BaLa₂(Te₃O₈)(TeO₃)₂ [C2/c, No. 15] by r2SCAN meta-GGA → tellurium 5s occupation number per atom 1.3, occupied Te 5s band center relative to the valence band maximum -8.07 eV, tellurium 5p occupation number per atom 2.0, occupied Te 5p band center relative to the valence band maximum -4.09 eV, oxygen 2p occupation number per atom 5.0, occupied O 2p band center relative to the valence band maximum -2.38 eV
La3NbO7 [Pnma] by r2SCAN meta-GGA → lanthanum 5d occupation number per atom 1.1, occupied La 5d band center relative to the valence band maximum -2.04 eV, lanthanum 4f occupation number per atom 0.2, occupied La 4f band center relative to the valence band maximum -1.05 eV, niobium 4d occupation number per atom 2.5, occupied Nb 4d band center relative to the valence band maximum -3.42 eV
Cu3PdO6 [P2/m] by r2SCAN meta-GGA → copper 3d occupation number per atom 9.0, centroid of the occupied Cu 3d PDOS (E_F = 0) -3.33 eV, palladium 4d occupation number per atom 7.9, centroid of the occupied Pd 4d PDOS (E_F = 0) -4.10 eV, oxygen 2p occupation number per atom 4.9, centroid of the occupied O 2p PDOS (E_F = 0) -3.93 eV
NiAuSi₂ [P3̄m1, No. 164] by r2SCAN meta-GGA → nickel 3d occupation number per atom 8.9, centroid of the occupied Ni 3d PDOS (E_F = 0) -3.07 eV, gold 5d occupation number per atom 9.5, centroid of the occupied Au 5d PDOS (E_F = 0) -5.41 eV, silicon 3p occupation number per atom 2.9, centroid of the occupied Si 3p PDOS (E_F = 0) -4.28 eV
Cu₃SbS₂ [C2/m, No. 12] by r2SCAN meta-GGA → copper 3d occupation number per atom 9.7, centroid of the occupied Cu 3d PDOS (E_F = 0) -2.70 eV, antimony 5s occupation number per atom 1.8, centroid of the occupied Sb 5s PDOS (E_F = 0) -9.24 eV, antimony 5p occupation number per atom 3.3, centroid of the occupied Sb 5p PDOS (E_F = 0) -3.28 eV
LaFeCo₂ [R3̄m, No. 166] by r2SCAN meta-GGA → cobalt 3d occupation number per atom 7.8, centroid of the occupied Co 3d PDOS (E_F = 0) -2.28 eV
HfTa₂Sn [P2₁/m, No. 11] by r2SCAN meta-GGA → tin 5p occupation number per atom 3.1, centroid of the occupied Sn 5p PDOS (E_F = 0) -3.18 eV
K₂HgHCl₅ [Cmc2₁, No. 36] by r2SCAN+rVV10 → chlorine 3p occupation number per atom 5.6, occupied Cl 3p band center relative to the valence band maximum -1.47 eV
ThNiPH [P4/nmm, No. 129] by r2SCAN meta-GGA → phosphorus 3p occupation number per atom 3.7, centroid of the occupied P 3p PDOS (E_F = 0) -4.50 eV, hydrogen 1s occupation number per atom 1.1, centroid of the occupied H 1s PDOS (E_F = 0) -5.40 eV
C₁₇H₁₉MnO₂ [P1̄, No. 2] by r2SCAN+rVV10 → manganese 3d occupation number per atom 5.8, occupied Mn 3d band center relative to the valence band maximum -1.46 eV, hydrogen 1s occupation number per atom 0.7, occupied H 1s band center relative to the valence band maximum -5.70 eV, carbon 2p occupation number per atom 2.8, occupied C 2p band center relative to the valence band maximum -5.00 eV
PbIn₂CrF₈ [P1̄, No. 2] by r2SCAN+U → lead 6s occupation number per atom 1.9, occupied Pb 6s band center relative to the valence band maximum -6.32 eV, lead 6p occupation number per atom 0.6, occupied Pb 6p band center relative to the valence band maximum -5.48 eV, indium 5s occupation number per atom 0.8, occupied In 5s band center relative to the valence band maximum -4.49 eV
rock salt dysprosium monophosphide by r2SCAN meta-GGA → dysprosium 5d occupation number per atom 2.0, phosphorus 3p occupation number per atom 4.0, centroid of the occupied P 3p PDOS (E_F = 0) -2.20 eV
CdSeCl [P2/m] by r2SCAN+rVV10 → cadmium 4d occupation number per atom 10, occupied Cd 4d band center relative to the valence band maximum -8.16 eV, selenium 4p occupation number per atom 4.5, occupied Se 4p band center relative to the valence band maximum -2.55 eV, chlorine 3p occupation number per atom 5.7, occupied Cl 3p band center relative to the valence band maximum -3.16 eV
SrPtSn [P6̄2m, No. 189] by r2SCAN meta-GGA → platinum 5d occupation number per atom 9.3, centroid of the occupied Pt 5d PDOS (E_F = 0) -3.10 eV, tin 5s occupation number per atom 1.6, centroid of the occupied Sn 5s PDOS (E_F = 0) -7.38 eV, tin 5p occupation number per atom 3.0, centroid of the occupied Sn 5p PDOS (E_F = 0) -2.79 eV
BaMgZn₂Ga₂ [P3̄m1, No. 164] by r2SCAN meta-GGA → barium 5p occupation number per atom 6.0, centroid of the occupied Ba 5p PDOS (E_F = 0) -13.68 eV, zinc 3d occupation number per atom 10, centroid of the occupied Zn 3d PDOS (E_F = 0) -7.58 eV, gallium 4s occupation number per atom 1.6, centroid of the occupied Ga 4s PDOS (E_F = 0) -6.31 eV
CaYPtAu [Amm2, No. 38] by r2SCAN meta-GGA → yttrium 4d occupation number per atom 2.0, centroid of the occupied Y 4d PDOS (E_F = 0) -2.58 eV, platinum 5d occupation number per atom 9.2, centroid of the occupied Pt 5d PDOS (E_F = 0) -3.10 eV, gold 5d occupation number per atom 9.7, centroid of the occupied Au 5d PDOS (E_F = 0) -5.12 eV
TlMnAsI₆ [P312, No. 149] by r2SCAN+U+rVV10 → thallium 6s occupation number per atom 2.0, occupied Tl 6s band center relative to the valence band maximum -4.18 eV, thallium 6p occupation number per atom 1.0, manganese 3d occupation number per atom 5.3, occupied Mn 3d band center relative to the valence band maximum -3.90 eV, arsenic 4s occupation number per atom 2.0
RhPd5Pt4 [C2/m] by r2SCAN meta-GGA → rhodium 4d occupation number per atom 8.1, centroid of the occupied Rh 4d PDOS (E_F = 0) -2.72 eV, palladium 4d occupation number per atom 9.2, centroid of the occupied Pd 4d PDOS (E_F = 0) -2.70 eV, platinum 5d occupation number per atom 8.9, centroid of the occupied Pt 5d PDOS (E_F = 0) -3.32 eV
LaCuC [C2/m, No. 12] by r2SCAN meta-GGA → carbon 2p occupation number per atom 3.0, centroid of the occupied C 2p PDOS (E_F = 0) -4.36 eV
LiTlMnBr₄ [I4̄, No. 82] by r2SCAN+U+rVV10 → thallium 6s occupation number per atom 2.0, occupied Tl 6s band center relative to the valence band maximum -3.47 eV, thallium 6p occupation number per atom 0.8, manganese 3d occupation number per atom 5.2, occupied Mn 3d band center relative to the valence band maximum -3.51 eV, bromine 4p occupation number per atom 5.6
KTl₂PuCl₆ [P2₁/c, No. 14] by r2SCAN+U → potassium 3p occupation number per atom 6.0, occupied K 3p band center relative to the valence band maximum -12.79 eV, thallium 6s occupation number per atom 1.9, occupied Tl 6s band center relative to the valence band maximum -3.90 eV, thallium 6p occupation number per atom 0.6, plutonium 6d occupation number per atom 1.8
ScCuGe [P63mc] by r2SCAN meta-GGA → scandium 3d occupation number per atom 1.9, centroid of the occupied Sc 3d PDOS (E_F = 0) -2.63 eV, copper 3d occupation number per atom 9.7, centroid of the occupied Cu 3d PDOS (E_F = 0) -3.88 eV, germanium 4s occupation number per atom 1.4, centroid of the occupied Ge 4s PDOS (E_F = 0) -9.42 eV
KCeGeSe4 [P21] by r2SCAN+rVV10 → potassium 3p occupation number per atom 6.0, occupied K 3p band center relative to the valence band maximum -14.30 eV, cerium 5d occupation number per atom 1.7, cerium 4f occupation number per atom 1.2, occupied Ce 4f band center relative to the valence band maximum -0.25 eV, germanium 4s occupation number per atom 1.2
C₅H₄NBr₃ [C2/m, No. 12] by r2SCAN+rVV10 → bromine 4p occupation number per atom 5.2, occupied Br 4p band center relative to the valence band maximum -1.96 eV
ScPd₂In₇ [I4/mmm, No. 139] by r2SCAN meta-GGA → scandium 3d occupation number per atom 2.0, centroid of the occupied Sc 3d PDOS (E_F = 0) -1.75 eV, palladium 4d occupation number per atom 9.3, centroid of the occupied Pd 4d PDOS (E_F = 0) -3.57 eV, indium 5s occupation number per atom 1.1, centroid of the occupied In 5s PDOS (E_F = 0) -5.82 eV
RuIr [Pmmn, No. 59] by r2SCAN meta-GGA → ruthenium 4d occupation number per atom 7.2, centroid of the occupied Ru 4d PDOS (E_F = 0) -3.44 eV, iridium 5d occupation number per atom 7.8, centroid of the occupied Ir 5d PDOS (E_F = 0) -4.21 eV
CoU₂F₁₀·8H₂O [P2₁/c, No. 14] by r2SCAN+U+rVV10 → oxygen 2p occupation number per atom 5.0, occupied O 2p band center relative to the valence band maximum -5.62 eV, hydrogen 1s occupation number per atom 0.3, occupied H 1s band center relative to the valence band maximum -8.63 eV, fluorine 2p occupation number per atom 5.5, occupied F 2p band center relative to the valence band maximum -5.07 eV
Ag₂CdSiSe₃S [Cm, No. 8] by r2SCAN+rVV10 → silver 4d occupation number per atom 9.8, occupied Ag 4d band center relative to the valence band maximum -3.38 eV, cadmium 4d occupation number per atom 10, occupied Cd 4d band center relative to the valence band maximum -8.66 eV, silicon 3p occupation number per atom 2.2, selenium 4p occupation number per atom 4.8
Ba₂SbAs [Cm, No. 8] by r2SCAN+rVV10 → barium 5p occupation number per atom 6.0, centroid of the occupied Ba 5p PDOS (E_F = 0) -14.12 eV, antimony 5s occupation number per atom 1.7, centroid of the occupied Sb 5s PDOS (E_F = 0) -9.02 eV, antimony 5p occupation number per atom 4.4, centroid of the occupied Sb 5p PDOS (E_F = 0) -2.30 eV
Cs₅GeAs₃ [Pnma, No. 62] by r2SCAN+rVV10 → cesium 5p occupation number per atom 5.9, occupied Cs 5p band center relative to the valence band maximum -9.66 eV, germanium 4s occupation number per atom 1.3, occupied Ge 4s band center relative to the valence band maximum -8.88 eV, germanium 4p occupation number per atom 2.6, arsenic 4s occupation number per atom 1.7
YRh2Ga [Fm-3m] by r2SCAN meta-GGA → yttrium 4d occupation number per atom 2.1, centroid of the occupied Y 4d PDOS (E_F = 0) -3.25 eV, rhodium 4d occupation number per atom 8.4, centroid of the occupied Rh 4d PDOS (E_F = 0) -2.77 eV, gallium 4s occupation number per atom 1.1, centroid of the occupied Ga 4s PDOS (E_F = 0) -7.11 eV
ThNi₂Zn [R3̄m, No. 166] by r2SCAN meta-GGA → thorium 6d occupation number per atom 3.2, centroid of the occupied Th 6d PDOS (E_F = 0) -2.70 eV, thorium 5f occupation number per atom 0.6, centroid of the occupied Th 5f PDOS (E_F = 0) -1.89 eV, nickel 3d occupation number per atom 8.9, centroid of the occupied Ni 3d PDOS (E_F = 0) -2.12 eV